{"formula": "C12H16N6Zn", "sg": "Fddd", "xc": "r²SCAN+rVV10", "S_vib at 50 K [J/(mol K)]": 42, "S_vib at 100 K [J/(mol K)]": 116, "S_vib at 200 K [J/(mol K)]": 259, "S_vib at 298 K [J/(mol K)]": 378, "S_vib at 600 K [J/(mol K)]": 682, "S_vib at 1000 K [J/(mol K)]": 994}
{"formula": "B6 Ni20 Sc3", "sg": "Fm-3m", "xc": "r2SCAN", "S_vib at 50 K [J/(mol K)]": 26, "S_vib at 100 K [J/(mol K)]": 151, "S_vib at 200 K [J/(mol K)]": 441, "S_vib at 298 K [J/(mol K)]": 670, "S_vib at 600 K [J/(mol K)]": 1131, "S_vib at 1000 K [J/(mol K)]": 1494}
{"formula": "As1 Mg1 O5 V1", "sg": "P212121", "xc": "r2SCAN", "S_vib at 50 K [J/(mol K)]": 10.4, "S_vib at 100 K [J/(mol K)]": 35.2, "S_vib at 200 K [J/(mol K)]": 92.0, "S_vib at 298 K [J/(mol K)]": 143.2, "S_vib at 600 K [J/(mol K)]": 258.4, "S_vib at 1000 K [J/(mol K)]": 353.6}
{"formula": "In1 Se1", "sg": "Pnnm", "xc": "r²SCAN+rVV10", "S_vib at 50 K [J/(mol K)]": 14.4, "S_vib at 100 K [J/(mol K)]": 35.0, "S_vib at 200 K [J/(mol K)]": 64.4, "S_vib at 298 K [J/(mol K)]": 83.2, "S_vib at 600 K [J/(mol K)]": 117.4, "S_vib at 1000 K [J/(mol K)]": 142.8, "observed": "In1 Se1 (phase not stated): standard entropy 19.5 cal/(mol K) (298 K)"}
{"formula": "arsenopyrite-type RuSbS", "xc": "r2SCAN", "S_vib at 50 K [J/(mol K)]": 4.2, "S_vib at 100 K [J/(mol K)]": 19.8, "S_vib at 200 K [J/(mol K)]": 53.1, "S_vib at 298 K [J/(mol K)]": 78.3, "S_vib at 600 K [J/(mol K)]": 127.5, "S_vib at 1000 K [J/(mol K)]": 165.0}
{"formula": "H2 O5 V2", "sg": "C2/m", "xc": "r²SCAN+U+rVV10", "S_vib at 50 K [J/(mol K)]": 7.2, "S_vib at 100 K [J/(mol K)]": 25.2, "S_vib at 200 K [J/(mol K)]": 73.8, "S_vib at 298 K [J/(mol K)]": 121.5, "S_vib at 600 K [J/(mol K)]": 234.9, "S_vib at 1000 K [J/(mol K)]": 333.0}
{"formula": "As1 Ge1 Te3", "sg": "P-31m", "xc": "r²SCAN+rVV10", "S_vib at 50 K [J/(mol K)]": 44.5, "S_vib at 100 K [J/(mol K)]": 101.5, "S_vib at 200 K [J/(mol K)]": 177.0, "S_vib at 298 K [J/(mol K)]": 224.0, "S_vib at 600 K [J/(mol K)]": 310.0, "S_vib at 1000 K [J/(mol K)]": 373.0}
{"formula": "Al1 Ga1 Mg1 Se2 Te2", "sg": "P1", "xc": "r²SCAN+rVV10", "S_vib at 50 K [J/(mol K)]": 39.2, "S_vib at 100 K [J/(mol K)]": 98.0, "S_vib at 200 K [J/(mol K)]": 189.0, "S_vib at 298 K [J/(mol K)]": 252.0, "S_vib at 600 K [J/(mol K)]": 369.6, "S_vib at 1000 K [J/(mol K)]": 457.8}
{"formula": "Cs4 F10 Zn3", "sg": "Cmce", "xc": "r2SCAN", "S_vib at 50 K [J/(mol K)]": 87, "S_vib at 100 K [J/(mol K)]": 221, "S_vib at 200 K [J/(mol K)]": 434, "S_vib at 298 K [J/(mol K)]": 581, "S_vib at 600 K [J/(mol K)]": 864, "S_vib at 1000 K [J/(mol K)]": 1078}
{"formula": "Ag1 Cu1 O4 V1", "sg": "Pnma", "xc": "r2SCAN", "S_vib at 50 K [J/(mol K)]": 18.2, "S_vib at 100 K [J/(mol K)]": 53.9, "S_vib at 200 K [J/(mol K)]": 118.3, "S_vib at 298 K [J/(mol K)]": 168.7, "S_vib at 600 K [J/(mol K)]": 274.4, "S_vib at 1000 K [J/(mol K)]": 359.1}
{"formula": "SbSiSe3", "sg": "R-3", "xc": "r²SCAN+rVV10", "S_vib at 50 K [J/(mol K)]": 30.0, "S_vib at 100 K [J/(mol K)]": 76.5, "S_vib at 200 K [J/(mol K)]": 143.0, "S_vib at 298 K [J/(mol K)]": 187.5, "S_vib at 600 K [J/(mol K)]": 271.0, "S_vib at 1000 K [J/(mol K)]": 334.0}
{"formula": "Bi2 Mg1 S4", "sg": "C2/m", "xc": "r2SCAN", "S_vib at 50 K [J/(mol K)]": 35.7, "S_vib at 100 K [J/(mol K)]": 89.6, "S_vib at 200 K [J/(mol K)]": 179.9, "S_vib at 298 K [J/(mol K)]": 242.9, "S_vib at 600 K [J/(mol K)]": 360.5, "S_vib at 1000 K [J/(mol K)]": 448.7}
{"formula": "As2 K2 V1", "sg": "Ibam", "xc": "r²SCAN+rVV10", "S_vib at 50 K [J/(mol K)]": 28.0, "S_vib at 100 K [J/(mol K)]": 75.5, "S_vib at 200 K [J/(mol K)]": 145.5, "S_vib at 298 K [J/(mol K)]": 191.5, "S_vib at 600 K [J/(mol K)]": 276.5, "S_vib at 1000 K [J/(mol K)]": 339.5}
{"formula": "Cu2 Mn1 Se2 Sn1 Te2", "sg": "C2", "xc": "r²SCAN+rVV10", "S_vib at 50 K [J/(mol K)]": 54.4, "S_vib at 100 K [J/(mol K)]": 133.6, "S_vib at 200 K [J/(mol K)]": 249.6, "S_vib at 298 K [J/(mol K)]": 324.8, "S_vib at 600 K [J/(mol K)]": 460.8, "S_vib at 1000 K [J/(mol K)]": 562.4}
{"formula": "ordered MoTe0.5Se1.5", "sg": "P3m1", "xc": "r²SCAN+rVV10", "S_vib at 50 K [J/(mol K)]": 7.5, "S_vib at 100 K [J/(mol K)]": 27.6, "S_vib at 200 K [J/(mol K)]": 64.8, "S_vib at 298 K [J/(mol K)]": 91.2, "S_vib at 600 K [J/(mol K)]": 141.3, "S_vib at 1000 K [J/(mol K)]": 179.1}
{"formula": "ordered Mg2Sn0.5Si0.5", "sg": "R-3m", "xc": "r2SCAN", "S_vib at 50 K [J/(mol K)]": 6.6, "S_vib at 100 K [J/(mol K)]": 25.2, "S_vib at 200 K [J/(mol K)]": 62.1, "S_vib at 298 K [J/(mol K)]": 88.5, "S_vib at 600 K [J/(mol K)]": 138.6, "S_vib at 1000 K [J/(mol K)]": 176.4}
{"formula": "In3 N2 Y9", "sg": "P-3m1", "xc": "r2SCAN", "S_vib at 50 K [J/(mol K)]": 63, "S_vib at 100 K [J/(mol K)]": 195, "S_vib at 200 K [J/(mol K)]": 386, "S_vib at 298 K [J/(mol K)]": 514, "S_vib at 600 K [J/(mol K)]": 750, "S_vib at 1000 K [J/(mol K)]": 927}
{"formula": "La6MnSn2S14", "sg": "P3", "xc": "r2SCAN", "S_vib at 50 K [J/(mol K)]": 87, "S_vib at 100 K [J/(mol K)]": 262, "S_vib at 200 K [J/(mol K)]": 557, "S_vib at 298 K [J/(mol K)]": 761, "S_vib at 600 K [J/(mol K)]": 1145, "S_vib at 1000 K [J/(mol K)]": 1435}
{"formula": "B2 Ho2 Na2 O10 Te1", "sg": "P21/c", "xc": "r2SCAN", "S_vib at 50 K [J/(mol K)]": 20, "S_vib at 100 K [J/(mol K)]": 80, "S_vib at 200 K [J/(mol K)]": 206, "S_vib at 298 K [J/(mol K)]": 313, "S_vib at 600 K [J/(mol K)]": 551, "S_vib at 1000 K [J/(mol K)]": 750}
{"formula": "Ga2 S2 Te1", "sg": "Cc", "xc": "r²SCAN+rVV10", "S_vib at 50 K [J/(mol K)]": 23.0, "S_vib at 100 K [J/(mol K)]": 61.0, "S_vib at 200 K [J/(mol K)]": 123.0, "S_vib at 298 K [J/(mol K)]": 167.0, "S_vib at 600 K [J/(mol K)]": 250.0, "S_vib at 1000 K [J/(mol K)]": 312.5}
{"formula": "Al2 Cr3 Cu1 Se8", "sg": "R3m", "xc": "r2SCAN", "S_vib at 50 K [J/(mol K)]": 35, "S_vib at 100 K [J/(mol K)]": 132, "S_vib at 200 K [J/(mol K)]": 307, "S_vib at 298 K [J/(mol K)]": 431, "S_vib at 600 K [J/(mol K)]": 665, "S_vib at 1000 K [J/(mol K)]": 840}
{"formula": "MgZnTe2", "sg": "R3m", "xc": "r²SCAN+rVV10", "S_vib at 50 K [J/(mol K)]": 27.6, "S_vib at 100 K [J/(mol K)]": 65.6, "S_vib at 200 K [J/(mol K)]": 121.2, "S_vib at 298 K [J/(mol K)]": 158.4, "S_vib at 600 K [J/(mol K)]": 226.0, "S_vib at 1000 K [J/(mol K)]": 276.8}
{"formula": "B6 Cd1 O18 Sn1 Sr6", "sg": "R-3", "xc": "r2SCAN", "S_vib at 50 K [J/(mol K)]": 48, "S_vib at 100 K [J/(mol K)]": 173, "S_vib at 200 K [J/(mol K)]": 419, "S_vib at 298 K [J/(mol K)]": 618, "S_vib at 600 K [J/(mol K)]": 1053, "S_vib at 1000 K [J/(mol K)]": 1424}
{"formula": "Ca1 Se3 Sr2", "sg": "Immm", "xc": "r²SCAN+rVV10", "S_vib at 50 K [J/(mol K)]": 25.8, "S_vib at 100 K [J/(mol K)]": 85.2, "S_vib at 200 K [J/(mol K)]": 173.4, "S_vib at 298 K [J/(mol K)]": 230.4, "S_vib at 600 K [J/(mol K)]": 333.0, "S_vib at 1000 K [J/(mol K)]": 409.2}